r²SCAN predicts that Ni2In3 has a relative formation volume of -11.9 %, a heat of formation of -107.5 kJ/mol, an energy relative to the lowest-energy decomposition products of -10.0 kJ/mol, a Young's modulus E of 143 GPa, a bulk modulus B of 109 GPa and a shear modulus (μ) of 56 GPa. r²SCAN gives Bi-doped Pd5In3 (Bi on 6/12 In sites) (remark: it fails the test of stability) a relative formation volume of -13.8 %, a heat of formation of -0.389 eV/atom and an energy relative to the lowest-energy decomposition products of 0.069 eV/atom. r²SCAN gives PdSn2 with Pb on 8 of 16 Sn sites (remark: it fails the test of stability) a relative formation volume of -5.57 %, a heat of formation of -0.321 eV/atom and an energy relative to the lowest-energy decomposition products of 0.062 eV/atom. r²SCAN predicts that Zn-doped PtAl (Zn on 5/12 Al sites) has a relative formation volume of -4.83 %, a heat of formation of -0.8652 eV/atom and an energy relative to the lowest-energy decomposition products of 0.0460 eV/atom. r²SCAN predicts that Ni3Sn4 with Pd on 3 of 9 Ni sites and Pb on 2 of 12 Sn sites has a relative formation volume of -9.82 %, a heat of formation of -0.2785 eV/atom and an energy relative to the lowest-energy decomposition products of 0.0468 eV/atom. r²SCAN gives Au4Al in which Pd and Ga respectively replace 2 of 16 Au and 2 of 4 Al atoms a relative formation volume of -2.96 %, a heat of formation of -0.216 eV/atom and an energy relative to the lowest-energy decomposition products of 0.024 eV/atom. r²SCAN gives NiSn a relative formation volume of -10.7 %, a heat of formation of -52.6 kJ/mol, an energy relative to the lowest-energy decomposition products of -3.6 kJ/mol, a Young's modulus E of 144 GPa, a bulk modulus B of 125 GPa and a shear modulus (μ) of 55 GPa. r²SCAN gives CuGa2 in which Pt and Pb respectively replace 1 of 7 Cu and 3 of 14 Ga atoms (remark: it fails the test of stability) a relative formation volume of -4.97 %, a heat of formation of -0.0352 eV/atom and an energy relative to the lowest-energy decomposition products of 0.11 eV/atom. r²SCAN predicts that Pd-doped Pt13In9 (Pd on 6/13 Pt sites) has a relative formation volume of -11.1 %, a heat of formation of -0.589 eV/atom and an energy relative to the lowest-energy decomposition products of -0.0015 eV/atom. r²SCAN gives Co3Sn2 a relative formation volume of -12.1 %, a heat of formation of 13.95 kJ/mol and an energy relative to the lowest-energy decomposition products of 18.5 kJ/mol. r²SCAN predicts that Pt2Ga3 in which Au and Sn respectively replace 4 of 8 Pt and 6 of 12 Ga atoms (remark: it fails the test of stability) has a relative formation volume of 1.60 %, a heat of formation of -0.342 eV/atom and an energy relative to the lowest-energy decomposition products of 0.096 eV/atom. r²SCAN predicts that Cu3Sn has a relative formation volume of -9.40 %, a heat of formation of -0.744 kJ/mol and an energy relative to the lowest-energy decomposition products of 9.2 kJ/mol. r²SCAN gives Pd-doped Cu9Al4 (Pd on 14/36 Cu sites) (remark: it fails the test of stability) a relative formation volume of -3.76 %, a heat of formation of -0.463 eV/atom and an energy relative to the lowest-energy decomposition products of 0.070 eV/atom. r²SCAN gives Pd20Sb7 in which Ni and Bi respectively replace 10 of 20 Pd and 1 of 7 Sb atoms (remark: it fails the test of stability) a relative formation volume of -16.4 %, a heat of formation of -0.215 eV/atom and an energy relative to the lowest-energy decomposition products of 0.068 eV/atom. r²SCAN predicts that Au3In in which Ag and Sb respectively replace 4 of 18 Au and 2 of 6 In atoms has a relative formation volume of -6.88 %, a heat of formation of -0.0845 eV/atom and an energy relative to the lowest-energy decomposition products of 0.019 eV/atom. r²SCAN gives Ga-doped AgIn2 (Ga on 4/16 In sites) a relative formation volume of -3.52 %, a heat of formation of 0.00236 eV/atom and an energy relative to the lowest-energy decomposition products of 0.040 eV/atom. r²SCAN gives Ag5Zn8 a relative formation volume of -0.83 %, a heat of formation of -44.6 kJ/mol and an energy relative to the lowest-energy decomposition products of -14.7 kJ/mol. r²SCAN gives Cu10Sn3 with Au on 6 of 20 Cu sites and Al on 2 of 6 Sn sites a relative formation volume of -4.57 %, a heat of formation of -0.0662 eV/atom and an energy relative to the lowest-energy decomposition products of 0.068 eV/atom. r²SCAN predicts that PdSn has a relative formation volume of -8.48 %, a heat of formation of -111.0 kJ/mol, an energy relative to the lowest-energy decomposition products of -14.6 kJ/mol, a Young's modulus E of 109 GPa, a bulk modulus B of 110 GPa and a shear modulus (μ) of 41 GPa. r²SCAN gives AgAl with Cu on 1 of 10 Ag sites a relative formation volume of -0.399 %, a heat of formation of -0.0166 eV/atom and an energy relative to the lowest-energy decomposition products of 0.029 eV/atom. r²SCAN predicts that FeSb2 has a relative formation volume of -16.25 %, a heat of formation of 23.13 kJ/mol, an energy relative to the lowest-energy decomposition products of 23.13 kJ/mol, a Young's modulus E of 144.900 GPa, a bulk modulus B of 78.4 GPa and a shear modulus (μ) of 60.8 GPa. r²SCAN gives Al-doped PtGa (Al on 1/12 Ga sites) a relative formation volume of -13.2 %, a heat of formation of -0.712 eV/atom and an energy relative to the lowest-energy decomposition products of 0.00034 eV/atom. r²SCAN predicts that AuIn2 with Cu on 1 of 7 Au sites and Zn on 1 of 14 In sites has a relative formation volume of 1.22 %, a heat of formation of -0.262 eV/atom and an energy relative to the lowest-energy decomposition products of 0.016 eV/atom. r²SCAN gives PtAl a relative formation volume of -7.00 %, a heat of formation of -214 kJ/mol, an energy relative to the lowest-energy decomposition products of -15.8 kJ/mol, a Young's modulus E of 219 GPa, a bulk modulus B of 203 GPa and a shear modulus (μ) of 83 GPa.